Simulation summary

| Compound | Symmetry | Method | Mean atomic volume [Å³/atom] |
|---|---|---|---|
| scandium indium nitride (ScInN2) | P-4m2 | LDA | 14.5 |
| RaHgTeS | Cmc21 | r²SCAN | 34.0 |
| Ti-Ta-Mo compound TiTaMo2 | P4mm | MACE-MPA-0 (machine-learned potential) | 16.6 |
| TiSiO4 (titanium orthosilicate) | I-4m2 | WC | 10.1 |
| yttrium scandium gallium nitride (YScGa2N4) | I-4 | r²SCAN | 13.7 |
| lithium vanadium oxide (Li3V3O8) | R-3m | r2SCAN+U | 9.8 |
| cesium lead fluoride (Cs2PbF6) | P-3m1 | HSE06 | 20.8 |
| rubidium gold bromide (RbAu2Br7) | P1 | r2SCAN+rVV10 | 31.2 |